Simulation summary

Compound & Space group & Functional & Result \\
\hline
Sc3Ni4Si4 & Immm & r2SCAN meta-GGA & conventional cell volume 310.0 Å³; number of atoms in the cell 22; volume per atom 14.09 Å³ \\
CsNaCdO$_2$ & C2/m, monoclinic & r2SCAN meta-GGA & unit cell volume (Z = 4) 389.6 Å³; volume per atom 19.48 Å³ \\
GaB$_2$PAs$_2$ & P3m1, trigonal & DFT-LDA & unit cell volume 92.66 Å³; number of formula units Z 1 \\
Sr$_2$Eu$_2$Sb$_2$O & I4/mmm, tetragonal & r2SCAN meta-GGA & cell volume V (14 atoms) 414.3 Å³; volume per atom 29.59 Å³ \\
CsCl-type CoFe & - & MEAM (force field) & cell volume V (Z = 1) 23.36 Å³; volume per atom 11.68 Å³ \\
LiMgHg$_5$ & P4/mmm, tetragonal & DFT (PBEsol) & conventional cell volume (Z = 1) 153.5 Å³; volume per atom 21.93 Å³ \\
Na2LaScSeS3 & Pm & AM05 & volume of the unit cell 187.3 Å³; number of formula units Z 1 \\
ZrPt$_3$Si$_2$Ge$_2$ & Pm, monoclinic & MACE-MPA-0 (machine-learned potential) & unit-cell volume (8 atoms) 136.7 Å³ \\
NiPdO$_3$ & C2/m, monoclinic & r2SCAN+U & unit cell volume 224.8 Å³; number of formula units Z 4 \\
TiCo2Ge & Fm-3m & PET-OMat-S (machine-learned potential) & unit-cell volume 199.0 Å³; number of atoms in the cell 16 \\
beta-MgAgSb & - & HSE06 hybrid DFT & unit-cell volume (Z = 2) 133.6 Å³ \\
LaPt$_4$In & Cmmm, orthorhombic & r2SCAN+rVV10 & cell volume (Z = 2) 233.3 Å³; volume per atom 19.44 Å³ \\